Computed values

At the DFT (r2SCAN) level, Ag7Ga5Y (Imm2, #44) shows a number of electrons in occupied 4p states per Ga atom of 2.5 and a barycentre of the filled part of the Ga 4p band referenced to the Fermi energy of -3.92 eV.

According to HSE06+SOC, hole carriers in PtSbSi (Pbca, #61) has a maximum power factor divided by relaxation time at 300 K of 21 ×10¹⁰ W/(m K² s), a maximum power factor divided by relaxation time at 600 K of 53 ×10¹⁰ W/(m K² s) and a maximum power factor divided by relaxation time at 900 K of 74 ×10¹⁰ W/(m K² s).

At the DFT (r2SCAN) level, Y3Fe7Co2 (R-3m) shows a d ln M/d ln V of 0.70 and a bulk modulus of elasticity of 112 GPa.

At the hybrid DFT (HSE06) level, Mo2NaO8Sc (P-3m1, #164) shows a calculated band-gap energy of 5.20 eV.

According to DFT (PBEsol), Al4PAs2Sb (P-4m2) (on the lattice of Ga4PAs2Sb) has a lowest optical phonon frequency at Γ (imaginary shown as negative) of 60.81 1/cm.

At the DFT (r2SCAN) level, AgCu2S4Ta (I-42m, #121) shows a shortest Ta–S distance of 2.30 Å, a shortest Cu–S distance of 2.31 Å and a shortest Ag–S distance of 2.53 Å.

At the DFT (r2SCAN) level, Hf4MoZn3 (P4/mmm, #123) shows an average volume per atom of 18.0 Å³/atom.

According to r2SCAN+SOC, hole carriers in hemimorphite (Zn4Si2O7(OH)2·H2O) has a maximum power factor divided by relaxation time at 300 K of 12 ×10¹⁰ W/(m K² s), a maximum power factor divided by relaxation time at 600 K of 16 ×10¹⁰ W/(m K² s) and a maximum power factor divided by relaxation time at 900 K of 16 ×10¹⁰ W/(m K² s).

At the r2SCAN+rVV10 level, MAB phase Mo2AlB2 (Cmmm) shows a modulus of rigidity of 149 GPa and a Young's modulus E of 375 GPa.

According to HSE06+BSE, zircon-type LuO4P (I4_1/amd, #141) (at p = 4 GPa) (remark: doubtful) has a binding energy of the lowest zero-momentum exciton of 2.270 eV, a lowest bright exciton energy of 5.994 eV and a n(589 nm) with excitonic effects of 1.870. As measured, LuO4P (I41/amd) at ambient pressure has a refractive index of 1.855 (at 589 nm, along c).

According to DFT (r2SCAN), stannite CdCu2S4Sn (I-42m, #121) has a S11 + S12 at 0 K of 13.5 1/TPa, a compliance coefficient S13 (0 K) of -8.99 1/TPa and a compliance coefficient S33 (0 K) of 23.3 1/TPa.

At the r2SCAN+rVV10 level, the (10-10) surface of Sr2HfS3 (P63/mmc) shows a γ_surf of 0.77 J m-2.

At the r2SCAN+rVV10 level, Ba3SiO (Pnma) (at 300 K) shows a phonon frequency below which 50% of the heat is carried for a grain size of 100 nm of 52 1/cm and a phonon frequency below which 90% of the heat is carried for a grain size of 100 nm of 203 1/cm.

At the r2SCAN+SOC level, Ba3BiN (P6_3/mmc, #194) (remark: The undoped crystal's own electrons and holes change the coefficient by 10 μV/K or more up to 10¹⁸ per cm³ at 900 K, and the second set's often at heavier doping and lower temperature too. Those values hang on the gap, and on giving electrons and holes the same relaxation time. r2SCAN usually makes a gap too narrow. HSE06 gives these bands a gap of 0.99 eV) shows a Seebeck tensor component S_aa at 600 K without doping of 108 μV/K, a Seebeck tensor component S_aa at 900 K without doping of 68 μV/K, a Seebeck coefficient S_c of the undoped material at 600 K of 349 μV/K and a Seebeck coefficient S_c of the undoped material at 900 K of 147 μV/K.

According to DFT (LDA), Mo3S2Te4 (P3m1, #156) (lattice fixed to that of Sn3S2Te4) has a density of states within about 0.2 eV of the Fermi energy of 0.943 states/eV per atom, a spin polarisation near the Fermi level of 9.25 % and a maximum spin magnetic moment on a single atom of 1.781 μ_B.

According to r2SCAN+rVV10, C11H10CdN2O5 (P-1, #2) has a valence-band separation E_v1 − E_v2 of 0.16 eV.

According to r2SCAN+rVV10, I41/amd Zr9S2(110) on I4/mmm Bi2O2Te(101) (remark: this method failed a lab check: work of separation) has an ideal work of separation (W_sep) of 3.34 J m-2.

At the r2SCAN+SOC level, n-type conduction in CoPSb (P2_1/c, #14) (remark: The undoped crystal's own electrons and holes change the coefficient by 10 μV/K or more up to 10¹⁸ per cm³ at 300 K, up to 10²⁰ at 600 K and up to 10²⁰ at 900 K, and the second set's often at heavier doping and lower temperature too. Those values, of which some even have their sign reversed, hang on the gap, and on giving electrons and holes the same relaxation time. r2SCAN usually makes a gap too narrow. HSE06 gives these bands a gap of 0.28 eV) shows a S at carrier concentration 1e+18 cm⁻³ and T = 600 K of 87 μV/K, a S at carrier concentration 1e+19 cm⁻³ and T = 600 K of -15 μV/K, a S at carrier concentration 1e+20 cm⁻³ and T = 600 K of -278 μV/K and a S at carrier concentration 1e+21 cm⁻³ and T = 600 K of -155 μV/K.

According to hybrid DFT (HSE06), IrCu2Al4 (Cmmm) (at 4.5 GPa) has an average volume per atom of 14.0 Å³/atom.

At the r2SCAN with HSE06 band edges level, N vacancy in Zr3N4 (Pnma) (site 4c at 0.01 0.25 0.77) (remark: further charges may be stable) shows an emission bandwidth at 300 K for hole capture by a center of charge +2 of 0.41 eV.

According to r2SCAN with HSE06 band edges, the oxygen self-interstitial (O_i) in eulytite-type Bi4Ge3O12 (Δμ at the growth limit of lowest defect ΔH_f) (remark: further charges may be stable) has a midgap formation energy of 1.33 eV.

At the DFT (r2SCAN) level, O15Pb5Ti4Zr (Cmm2, #35) shows a Raman shift of the strongest line of 164 1/cm, a percentage of the total Raman spectral area in the strongest line of 15, a scattering efficiency of the strongest Raman line of 560 ×10⁻⁹ per cm per sr, a total Raman scattering efficiency S of 3900 ×10⁻⁹ per cm per sr and an average electronic dielectric constant of 5.92.

At the DFT (r2SCAN) level, Mo2Si6W (C222, #21) shows an elastic constant C11 of 448 GPa, an elastic constant C12 of 79.3 GPa, an elastic constant C13 of 138 GPa, an elastic constant C22 of 452 GPa, an elastic constant C23 of 134 GPa and an elastic constant C33 of 451 GPa.

According to PBEsol+DMFT, CoSmY (Immm, #71) (biaxially strained by +1% in the (100) plane, cell otherwise fixed) has a max. long-lived d moment (PM state) of 0.167 μ_B, a maximum equal-time d-shell moment of 1.426 μ_B and a quasi-particle mass in units of the bare band mass of 1.158.